{"formula": "N5 Nb1 Ti4", "sg": "I4/m, no. 87", "case": "H interstitial (H_i)", "xc": "r2SCAN meta-GGA", "change in total magnetic moment of the cell on adding one H atom [μB]": 0.00}